Simulation summary

hexagonal Sr2PtZnGe2 (P-6m2) / r²SCAN+rVV10 / formation energy: -0.75 eV/atom
monoclinic Ba3N4 (C2) / r²SCAN+rVV10 / formation energy: -0.67 eV/atom
tetragonal Y3Ni2BC4 (I4mm), treated as non-magnetic / r²SCAN / formation energy: -0.42 eV/atom
Ni3O (P6322) / GGA-PBE (remark: doubtful) / formation energy: -0.05 eV/atom
Tl5Sn3 (Cmcm) / r²SCAN / formation energy: 0.09 eV/atom
tetragonal LuMn2Si2C (P4/mmm) / r²SCAN / formation energy: -0.42 eV/atom
rhombohedral LiMnCrCl6 (R3) / GGA-PBE / formation energy: -1.28 eV/atom
hexagonal CuS (P6_3/mmc) / GGA-PBE / formation energy: -0.04 eV/atom [measured: CuS (hexagonal, P63/mmc): formation enthalpy -53 kJ/mol]
hexagonal CaAuP (P6_3/mmc) / r²SCAN+rVV10 / formation energy: -1.00 eV/atom
HfPtSn (F-43m) / r²SCAN+rVV10 / formation energy: -1.09 eV/atom
orthorhombic FeCo2Sn3 (Cmmm) / r²SCAN / formation energy: 0.06 eV/atom
hexagonal YZrS2 (P6_3/mmc) / r²SCAN / formation energy: -1.88 eV/atom